Calculated properties

Q: What does r2SCAN give for AlAsGa3N2P (Cm, No. 8)?
A: The conventional cell volume is 252.0 Å³, the number of atoms in the cell is 16 and the volume per atom is 15.75 Å³.

Q: What does r2SCAN+U give for BaMnO2 (P3_121, No. 152)?
A: The conventional cell volume is 210.2 Å³, the number of atoms in the cell is 12 and the volume per atom is 17.52 Å³.

Task: estimate the vdW-DF result for WP2 (Immm).
Answer: conventional cell volume (Z = 4) 190.8 Å³

Q: What does r2SCAN give for BiSbY2Zr2 (I4mm, No. 107)?
A: The conventional cell volume is 311.8 Å³, the number of atoms in the cell is 12 and the volume per atom is 25.98 Å³.

Q: What does r2SCAN+rVV10 give for Pt2S6SiTi (C2/m, No. 12)?
A: The conventional cell volume is 3285 Å³ and the number of formula units Z is 16.

Q: What does SevenNet-l3i5 (machine-learned potential) give for Co2Se2Tl (I4/mmm, No. 139)?
A: The conventional cell volume (10 atoms) is 204.9 Å³ and the volume per atom is 20.49 Å³.

Task: estimate the r2SCAN result for AlAsGaN (Pmn2_1, No. 31).
Answer: conventional cell volume 124.8 Å³ and number of formula units Z 2

Task: estimate the PBEsol result for GePb2S8Si (C2/m, No. 12).
Answer: conventional cell volume 523.1 Å³ and number of atoms in the cell 24

Q: What does r2SCAN give for Ba3O2Si (P-42m, No. 111)?
A: The conventional cell volume is 616.1 Å³ and the number of atoms in the cell is 24.

Q: What does PBEsol give for cubic HfO3Sr (Pm-3m, No. 221)?
A: The conventional cell volume is 69.21 Å³, the number of atoms in the cell is 5 and the volume per atom is 13.84 Å³.

Task: estimate the PBEsol result for MgIrRhAl (F-43m).
Answer: conventional cell volume 220.1 Å³ and number of atoms in the cell 16

Task: estimate the rVV10 result for B3GaN2Sb2 (Pmm2, No. 25).
Answer: conventional cell volume (8 atoms) 127.9 Å³